DFT results

Calculations on Zn3Al2Se6 in R3 with r²SCAN yield an effective LO phonon energy ħω_LO of 32 meV. With r²SCAN+rVV10 and r²SCAN, we obtain for Ba3TeS2 in P-3m1 an effective LO phonon energy ħω_LO of 27 meV. Calculations on Bi2Pd(SeO3)4 in P21/c with r²SCAN yield an effective LO phonon energy ħω_LO of 37 meV. Calculations on YCu2ScO4 in P-3m1 with r²SCAN yield an effective LO phonon energy ħω_LO of 58 meV. Calculations on tetragonal CaSiN2 in No. 122 with r²SCAN yield an effective LO phonon energy ħω_LO of 69 meV. With r²SCAN, we obtain for cubic Na2NiH6 in No. 225 an effective LO phonon energy ħω_LO of 41 meV. With r²SCAN, we obtain for trigonal Cd2Os(CN)6 in No. 162 an effective LO phonon energy ħω_LO of 32 meV.